Computed values

r2SCAN+rVV10 with HSE06 band edges predicts that R-3c AlF3(10-14) on P42/mnm ZnF2(110) has a valence-band offset (AlF3 minus ZnF2) of -1.61 eV and a conduction-band offset (AlF3 minus ZnF2) of 2.99 eV.
r2SCAN+rVV10 with HSE06 band edges gives ZrCoBi (100) (F-43m) with a LiI (100) (Fm-3m) overlayer, lattice match 3 a valence-band offset (LiI minus ZrCoBi) of -2.69 eV and a conduction-band offset (LiI minus ZrCoBi) of 0.977 eV.
r2SCAN+rVV10 predicts that Ga2AsP (112) (P-4m2) [zincblende (110)] with a Ge (110) (Fd-3m) overlayer, lattice match 2 (remark: not checked against measurements) has a valence-band offset (Ge minus Ga2AsP) of 0.75 eV.
r2SCAN+rVV10 with HSE06 band edges predicts that ZnSe (110) (F-43m) with a CrN (100) (Fm-3m) overlayer has a valence-band offset (CrN minus ZnSe) of 0.61 eV and a conduction-band offset (CrN minus ZnSe) of -0.12 eV.
r2SCAN+rVV10 with HSE06 band edges predicts that AlAs (110) (F-43m) with a MgAs4 (100) (P41212) overlayer has a valence-band offset (MgAs4 minus AlAs) of 0.63 eV and a conduction-band offset (MgAs4 minus AlAs) of 0.05 eV.
r2SCAN+rVV10 with HSE06 band edges gives Sr2TiO4 (001) (I4/mmm) with a SrS2 (001) (I4/mcm) overlayer a valence-band offset (SrS2 minus Sr2TiO4) of -0.29 eV and a conduction-band offset (SrS2 minus Sr2TiO4) of -1.45 eV.
r2SCAN+rVV10 with HSE06 band edges predicts that Ba2ZrO4 (001) (I4/mmm) with a TbN (100) (Fm-3m) overlayer (remark: 4f levels left out) has a valence-band offset (TbN minus Ba2ZrO4) of 3.26 eV and a conduction-band offset (TbN minus Ba2ZrO4) of -0.62 eV.
r2SCAN+rVV10 with HSE06 band edges predicts that La2Zr2O7 (110) (Fd-3m) with an AlAs (110) (F-43m) overlayer has a valence-band offset (AlAs minus La2Zr2O7) of 2.89 eV and a conduction-band offset (AlAs minus La2Zr2O7) of -0.68 eV.
r2SCAN+rVV10 with HSE06 band edges gives B (01-12) (R-3m) with a HfO2 (001) (Pbca) overlayer a valence-band offset (HfO2 minus B) of -3.67 eV and a conduction-band offset (HfO2 minus B) of 0.28 eV.
r2SCAN+rVV10 with HSE06 band edges predicts that P-3m1 MgCl2(0001) on 6H SiC(10-10), fit 3 has a valence-band offset (MgCl2 minus SiC) of -2.67 eV and a conduction-band offset (MgCl2 minus SiC) of 1.42 eV.
r2SCAN+rVV10 with HSE06 band edges gives F-43m GaSb(110) on P42/nmc HfO2(100), fit 3 a valence-band offset (GaSb minus HfO2) of 3.93 eV and a conduction-band offset (GaSb minus HfO2) of -1.76 eV.
r2SCAN+rVV10 with dielectric-dependent hybrid r2SCAN band edges predicts that CdSiAs2 (101) (I-42d) with a CdSnP2 (101) (I-42d) overlayer (remark: not checked against measurements) has a valence-band offset (CdSnP2 minus CdSiAs2) of -0.16 eV and a conduction-band offset (CdSnP2 minus CdSiAs2) of -0.41 eV.
r2SCAN+rVV10 with HSE06 band edges gives I-42m Ag2ZnSnS4(001) on P63/mmc CuScO2(11-20) a valence-band offset (Ag2ZnSnS4 minus CuScO2) of -0.295 eV and a conduction-band offset (Ag2ZnSnS4 minus CuScO2) of -2.62 eV.
r2SCAN+rVV10 with HSE06 band edges predicts that P-3m1 SnSe2(0001) on I41/amd ScVO4(101) has a valence-band offset (SnSe2 minus ScVO4) of 0.668 eV and a conduction-band offset (SnSe2 minus ScVO4) of -2.20 eV.
r2SCAN+rVV10 with HSE06 band edges predicts that Fm-3m BaF2(111) on R-3m Bi2Te2Se(0001) has a valence-band offset (BaF2 minus Bi2Te2Se) of -3.65 eV and a conduction-band offset (BaF2 minus Bi2Te2Se) of 4.89 eV.
r2SCAN+rVV10 with HSE06 band edges gives Ge (100) (Fd-3m) with a LaOBr (001) (P4/nmm) overlayer, lattice match 4 a valence-band offset (LaOBr minus Ge) of -3.34 eV and a conduction-band offset (LaOBr minus Ge) of 1.01 eV.
r2SCAN+rVV10 with HSE06 band edges predicts that In6S7 (100) (P21/m) with a PbTiO3 (110) (Pm-3m) overlayer has a valence-band offset (PbTiO3 minus In6S7) of -1.72 eV and a conduction-band offset (PbTiO3 minus In6S7) of 0.285 eV.
r2SCAN+rVV10 with HSE06 band edges gives Cu3NbSe4 (110) (P-43m) with a CdZnTe2 (100) (P-4m2) [zincblende (110)] overlayer a valence-band offset (CdZnTe2 minus Cu3NbSe4) of 0.33 eV and a conduction-band offset (CdZnTe2 minus Cu3NbSe4) of -0.28 eV.
r2SCAN+rVV10 with HSE06 band edges predicts that P63/mmc SrAgP(10-12) on P-4m2 Si3Ge(210) [diamond structure (310)] has a valence-band offset (SrAgP minus Si3Ge) of 0.237 eV and a conduction-band offset (SrAgP minus Si3Ge) of 0.355 eV.
r2SCAN+rVV10 with HSE06 band edges gives SrO2 (001) (I4/mmm) with a GaN (10-10) (P63mc) overlayer a valence-band offset (GaN minus SrO2) of 1.13 eV and a conduction-band offset (GaN minus SrO2) of -0.37 eV.
r2SCAN+rVV10 with HSE06 band edges predicts that LaAlO3 (110) (Pm-3m) with an YScO3 (100) (Pnma) overlayer has a valence-band offset (YScO3 minus LaAlO3) of -0.299 eV and a conduction-band offset (YScO3 minus LaAlO3) of 1.13 eV.
r2SCAN+rVV10 with HSE06 band edges predicts that I41/a CaMoO4(001) on Pa-3 FeS2(100) has a valence-band offset (CaMoO4 minus FeS2) of -2.38 eV and a conduction-band offset (CaMoO4 minus FeS2) of 0.200 eV.
r2SCAN+rVV10 with HSE06 band edges gives P-3m1 La2O2S(0001) on Fm-3m BaTe(100) a valence-band offset (La2O2S minus BaTe) of -1.52 eV and a conduction-band offset (La2O2S minus BaTe) of 0.52 eV.
r2SCAN+rVV10 with HSE06 band edges gives SrZn2As2 (0001) (P-3m1) with a GaS (0001) (P63/mmc) overlayer a valence-band offset (GaS minus SrZn2As2) of -1.73 eV and a conduction-band offset (GaS minus SrZn2As2) of -0.54 eV.